Computed values

According to DFT (PBEsol), Ti2ZrO in Cmmm has a volume of 14.4 Å³ per atom.
According to DFT (r2SCAN), Cs3Li2PbF9 in P-3m1 has a volume of 18.0 Å³ per atom.
At the DFT (r2SCAN) level, NbMgNa2S2F3 in P-6m2 shows a volume of 14.9 Å³ per atom.
At the DFT (r2SCAN) level, Li2MnPuSe4 in P2/m shows a volume of 21.8 Å³ per atom.
At the hybrid DFT (HSE06) level, GaAl4N5 in I-4m2 shows a volume of 10.6 Å³ per atom.
According to DFT (r2SCAN), MgLa4Ca in P4/mmm has a volume of 37.1 Å³ per atom.
According to DFT (r2SCAN), Ni3Pd3Co in R3m has a volume of 12.7 Å³ per atom.
At the DFT (r2SCAN) level, CoTiSi in F-43m shows a volume of 14.2 Å³ per atom.
At the DFT (r2SCAN) level, Al6CuAgCo2 in P3m1 (under 6 GPa) shows a volume of 14.0 Å³ per atom.
At the DFT (r2SCAN) level, Lu2Ba3O7 in I4/mmm shows a volume of 16.7 Å³ per atom.
According to r2SCAN+rVV10, RuBrCl2 in Ama2 has a volume of 23.6 Å³ per atom.
According to HSE06+D3, InAl3Sb4 in Pmn21 has a volume of 29.3 Å³ per atom.